compound, space group, case, method, mean IS (vs. metallic Ru) [mm/s]
ScRu2Si2, Pbcm, 99Ru Mössbauer spectrum, r²SCAN, -0.28
MoRu6Al5, Immm, 99Ru Mössbauer spectrum, r²SCAN, -0.34